{"formula": "NaFeTiO4", "sg": "Pmc21", "xc": "r2SCAN+U", "E above hull [meV atom⁻¹]": 8, "ρ [g cm⁻³]": 4.33, "lab value": "NaFeTiO4 (Pnma): density = 4.339 g/cm³ (X-ray density, X-ray diffraction)"}
{"formula": "CdMn2SnCl8", "sg": "P2/m", "xc": "r2SCAN+U+rVV10", "E above hull [meV atom⁻¹]": 45, "ρ [g cm⁻³]": 3.52, "ΔH_f (incl. SOC) [eV atom⁻¹]": -1.393}
{"formula": "C20H20N6O8Zn", "sg": "P-1", "xc": "r2SCAN+rVV10", "E above hull [meV atom⁻¹]": 184, "cohesive energy per atom [eV atom⁻¹]": 5.00, "ρ [g cm⁻³]": 1.86}
{"formula": "RbAcGeSe4", "sg": "P21/m", "xc": "r2SCAN+rVV10", "E above hull [meV atom⁻¹]": 0.0, "cohesive energy per atom [eV atom⁻¹]": 4.21, "ρ [g cm⁻³]": 5.30, "ΔH_f (incl. SOC) [eV atom⁻¹]": -1.415}